DFT results

We ran a calculation of effective masses (r2SCAN on HSE06+D3's structure, without spin-orbit coupling) on alpha-TiNBr (remark: or more) and found that its electron effective mass in the heaviest direction is 50 m₀ and its effective hole mass m_h* along the direction of largest mass is 50 m₀. When TlCrSnS4 [P2/m, monoclinic] is calculated with r2SCAN+rVV10 (remark: or more), the electron effective mass in the heaviest direction is 50 m₀. We ran r²SCAN on CaPbI4 [Pmma] (remark: or more) and found that its electron effective mass in the heaviest direction is 50 m₀. We ran r²SCAN on LiBiO2 [Ibam, orthorhombic] (remark: or more) and found that its electron effective mass in the heaviest direction is 50 m₀ and its effective hole mass m_h* along the direction of largest mass is 50 m₀. We ran r2SCAN+D4 on alpha-ZrNI (remark: or more) and found that its electron effective mass in the heaviest direction is 50 m₀. We ran a calculation of effective masses (r2SCAN on HSE06's structure, without spin-orbit coupling) on Ra2TiO4 [I4/mmm] (remark: or more) and found that its electron effective mass in the heaviest direction is 50 m₀. We ran r²SCAN on SrHfN2 [P4/nmm, tetragonal] (remark: or more) and found that its electron effective mass in the heaviest direction is 50 m₀. We ran r²SCAN on PbTi2O5 [Pmmn] (remark: or more) and found that its electron effective mass in the heaviest direction is 50 m₀. When Th2ZrN3Br3 [Pmmn] is calculated with r2SCAN+rVV10 (remark: or more), the electron effective mass in the heaviest direction is 50 m₀ and the effective hole mass m_h* along the direction of largest mass is 50 m₀. When CsAuIBr2 [I4/mmm] is calculated with r2SCAN+rVV10 (remark: or more), the electron effective mass in the heaviest direction is 50 m₀. We ran r²SCAN on CsV2SbO8 [P21/c, monoclinic] (remark: or more) and found that its electron effective mass in the heaviest direction is 50 m₀ and its effective hole mass m_h* along the direction of largest mass is 50 m₀. When α-NaFeO2 [R-3m, rhombohedral] is calculated with r2SCAN+U (remark: or more), the electron effective mass in the heaviest direction is 50 m₀ and the effective hole mass m_h* along the direction of largest mass is 50 m₀.